First-principles data

At the PET-MAD-S 1.6 (machine-learned potential) level, monoclinic W2Ca2N5 [C2/m, #12] shows a volume of the unit cell of 265.1 Å³, a number of atoms in the cell of 18 and a volume per atom of 14.73 Å³.

At the MACE-MPA-0 (machine-learned potential) level, orthorhombic NiCoIrV [Pmmm, #47] shows a unit cell volume (Z = 1) of 49.11 Å³.

According to r²SCAN, monoclinic Sb2O5 [P21/c, #14] (remark: doubtful) has a conventional cell volume of 320.4 Å³ and a number of formula units Z of 4.

According to r²SCAN, cubic W3Nb [Fm-3m, #225] has a cell volume of 261.0 Å³ and a number of formula units Z of 4.

According to r²SCAN, orthorhombic PtW5 [Cmmm, #65] has a unit cell volume of 189.9 Å³, a number of atoms in the cell of 12 and a volume per atom of 15.82 Å³.

At the r2SCAN+D3(BJ) level, Sn2Pt3SSe9 [Cm] shows a volume of the unit cell of 690.5 Å³ and a number of atoms in the cell of 30.

According to optB86b-vdW, rhombohedral SnPaN3 [R3c, #161] has a volume of the unit cell (hexagonal axes, 30 atoms) of 424.2 Å³ and a volume per atom of 14.14 Å³.

At the AM05 level, bcc Fe shows a cell volume of 21.56 Å³, a number of atoms in the cell of 2 and a volume per atom of 10.78 Å³.

At the optPBE-vdW level, tetragonal GaBP2 [P-4m2, #115] shows a cell volume V (Z = 1) of 64.41 Å³.

At the GGA-PBE level, periclase (MgO) shows a cell volume V (Z = 4) of 76.96 Å³.

At the GGA-PBEsol level, PtSbAs [P213] shows a conventional cell volume (12 atoms) of 241.1 Å³ and a volume per atom of 20.09 Å³.

At the r²SCAN level, tetragonal In3Y2Ba [P4/mmm, #123] shows a volume of the conventional unit cell (Z = 1) of 180.1 Å³.

According to r2SCAN+rVV10, rhombohedral Sn3GeTe4 [R3m, #160] has a unit cell volume (hexagonal axes) of 748.6 Å³, a number of formula units Z of 3 and a volume per atom of 31.19 Å³.

According to HSEsol, orthorhombic AgCs2I3 [Pnma, #62] has a cell volume V (Z = 4) of 1082 Å³.

According to r2SCAN+D3(BJ), rhombohedral MoF6 [R-3, #148] has a volume of the unit cell (hexagonal axes, 21 atoms) of 290.9 Å³.

At the PET-OMAD-S (machine-learned potential) level, orthorhombic GeNi [Pnma] shows a conventional cell volume of 104.8 Å³, a number of atoms in the cell of 8 and a volume per atom of 13.10 Å³.